First-principles data

r2SCAN+rVV10 gives the Nb-Ru compound Nb2Ru in I4/mcm, #140 a volume of the unit cell (12 atoms) of 205.2 Å³.
PET-MAD-S 1.6 (machine-learned potential) gives Mg4CdS3Se2 in R3m, #160 a cell volume V (hexagonal axes) of 578.7 Å³ and a number of atoms in the cell of 30.
r2SCAN+rVV10 predicts that ZrSi2S6 in P2_1/c, #14 has a unit-cell volume (Z = 4) of 835.6 Å³.
BLYP gives rock salt EuSe a conventional cell volume (8 atoms) of 244.8 Å³ and a volume per atom of 30.60 Å³.